Computed values

HSE gives a (100)-oriented surface of barium iron tantalate (Fm3̄m, no. 225) (terminated by half a plane of Ba₂O₂, with FeTaO₄ beneath, from the bulk band edges) a surface ionization potential of 4.75 eV.
r2SCAN and r2SCAN+rVV10 predicts that ZnInGaTe₂Se₂ (P1, no. 1) has a total (electronic + ionic) dielectric constant of 10.9.
r²SCAN gives Ba₃Rh₂WO₉ (P6₃/mmc, no. 194) a dE_g/dP of 10.2 meV/GPa, a computed band gap volume deformation potential of -1.47 eV, a computed direct-gap volume deformation potential aV of -1.47 eV and a bulk modulus B of 144 GPa.
r²SCAN gives Ba₂Ca₃Pd₂ (C2/m, no. 12) a shortest Ca–Pd distance of 2.95 Å and a shortest Ba–Pd distance of 3.23 Å.
r²SCAN predicts that Y₄CuAu₃ (Pmm2, no. 25) has an energy width ΔE of the hyperbolic window of 0.00 eV and an avg. Im ε_inter for λ from 800 to 2500 nm of 42.
GGA-PBEsol gives Ga5N2PAs2 (R3m) a volume of 17.3 Å3/atom.
r2SCAN+rVV10 gives RbNa2InBr6 (R3) an occupation n_4p per Rb atom of 6.0, a centroid of the occupied Rb 4p PDOS (E_VBM = 0) of -8.94 eV, an occupation n_5s per In atom of 0.9, a centroid of the occupied In 5s PDOS (E_VBM = 0) of -5.13 eV, an occupation n_5p per In atom of 1.5 and an occupation n_4p per Br atom of 5.5.
r²SCAN gives ScMg4Pt15 (P4/mmm) a bulk elastic modulus of 208 GPa.
HSEsol predicts that Sb₂GaN₂As (P3m1, no. 156) has a lowest zone-centre optic mode frequency (negative when imaginary) of 75.10 cm^-1.
r²SCAN predicts that Y₄CuAl (C2/c, no. 15) has a Cu local moment of 0.04 μB and an Al local moment of -0.04 μB.
GGA-PBEsol gives PdAuIn₄ (P4/mmm, no. 123) a ρ0λ along c of 11.24 10⁻¹⁶ Ω m².
GGA-PBEsol predicts that a (110)-oriented surface of K₃CrH₆ (Fm3̄m, no. 225) (5.9 Å slab) has a surface energy per unit area of 0.32 J/m2.
r²SCAN predicts that a (010)-oriented surface of InSb(P₂O₇)₂ (Pna2₁, no. 33) (O-terminated, with O and PO beneath) has a surface energy per unit area of 0.97 J/m2.
r²SCAN gives HfCoRhSn (F4̄3m, no. 216) a C_abs/V of a small sphere in water (400–700 nm) of 9.2 μm²/μm³ and a C_abs/V of a small sphere in water (700–1350 nm) of 2.2 μm²/μm³.
r²SCAN predicts that V₂Ni₉Sn (P4/mmm, no. 123) has a bulk elastic modulus of 213 GPa.
r2SCAN+rVV10 gives Rb₃AgPu₂Se₆ (C2/m, no. 12) an abs(m_spin) on Pu (SOC) of 3.98 μB.
MACE-MPA-0 (machine-learned potential) gives a (100)-oriented surface of Sr₂CoTcO₆ (I4/m, no. 87) (10.9 Å slab) (remark: not the ground state) a surface energy per unit area of 0.79 J/m2.
GGA-PBEsol predicts that Na2CaMgAs2 (P-4m2) (remark: doubtful) has a mean electronic dielectric constant ε∞ of 7.730 and a polarization-averaged long-wavelength refractive index of 2.780.
HISS gives Ba₂Cu₂HfS₅ (C2/m, no. 12) a hole effective mass (harmonic mean over directions) of 0.556 mₑ.
r²SCAN gives Sr₂LaPtO₆ (P2₁/c, no. 14) (T/K = 300) a frequency below which phonons contribute 50% of κL in 100 nm grains of 58 cm^-1 and a frequency below which phonons contribute 90% of κL in 100 nm grains of 150 cm^-1.
r²SCAN gives Al₅P₃Se₃ (Pmm2, no. 25) (remark: signs depend on the cell's orientation) an electronic EO coefficient r51^el of 1.34 pm/V, an electronic EO coefficient r23^el of -1.55 pm/V, an electronic EO coefficient r42^el of -1.55 pm/V, an electronic EO coefficient r13^el of 1.34 pm/V and an electronic EO coefficient r33^el of 0.38 pm/V.
HSE06+SOC predicts that hole carriers in SrAlSiN₃ (P2₁, no. 4) has a thermopower at 900 K for a doping level of 1e+18 cm⁻³ of 672 μV/K, a thermopower at 900 K for a doping level of 1e+19 cm⁻³ of 475 μV/K, a thermopower at 900 K for a doping level of 1e+20 cm⁻³ of 281 μV/K and a thermopower at 900 K for a doping level of 1e+21 cm⁻³ of 118 μV/K.
r²SCAN gives β-diniobium carbide (P3̄1m, no. 162) a critical temperature for superconductivity with Coulomb parameter μ* = 0.10 of 0.28 K and a critical temperature for superconductivity with Coulomb parameter μ* = 0.16 of 0.00 K.
r²SCAN predicts that BaYAgS₃ (Cmcm, no. 63) has an electronic band gap at the r2SCAN level without SOC of 1.99 eV.
Boltzmann equation in the hybrid HSE06 predicts that TiOSe (P2₁3, no. 198) (temperature: 300) has an average κL at 300 K (HSE06, BTE) of 8.40 W m-1 K-1, a lattice thermal conductivity along the least conductive direction at 300 K (BTE, HSE06) of 8.40 W m-1 K-1, a κL anisotropy (max/min) at 300 K from the HSE06 phonon BTE of 1.00, a HSE06-BTE average phonon linewidth normalized by frequency at 300 K of 1.54 % and an off-diagonal share of the lattice thermal conductivity at 300 K in an HSE06 BTE calculation of 2.60 %.
HSE predicts that Cd₄OS₃ (Pmn2₁, no. 31) (uniaxial [100] strain of +1.5%) has a computed energy gap of 1.82 eV.
r²SCAN gives La₃Ni₃Sb₄ (I4̄3d, no. 220) a C_abs/V of a small sphere in water (400–700 nm) of 11 μm²/μm³ and a C_abs/V of a small sphere in water (700–1350 nm) of 7.0 μm²/μm³.
r²SCAN gives a (101̄1)-oriented surface of Ca₂Pd₃In (R3̄m, no. 166) (terminated by half a plane of Pd, with Ca beneath) a mean of the two principal surface stresses (tension positive) of 0.9 N/m.
LDA (VWN) gives Rb₂CaMgAs₂ (P4̄m2, no. 115) an electron band mass of 0.14 mₑ.
PET-OMat-S (machine-learned potential) gives ZrTiNiSi₃ (Amm2, no. 38) a lowest zone-centre optic mode frequency (negative when imaginary) of 115.1 cm^-1.
GGA-PBEsol predicts that PdAuSb2 (P-3m1) has an elastic modulus C13 of 75.15 GPa, an elastic modulus C33 of 188.1 GPa, an elastic modulus C44 of 18.42 GPa, an isotropically averaged Drude plasma energy of 6.402 eV, an in-plane Drude plasma frequency of 6.693 eV and a Drude ħω_p (c-axis component) of 5.775 eV.
r²SCAN predicts that orthorhombic cobalt diselenide (Pnnm, no. 58) has a stiffness coefficient c11 of 192 GPa, a stiffness coefficient c12 of 65.9 GPa, a stiffness coefficient c13 of 56.2 GPa, a stiffness coefficient c22 of 173 GPa, a stiffness coefficient c23 of 62.7 GPa and a stiffness coefficient c33 of 163 GPa.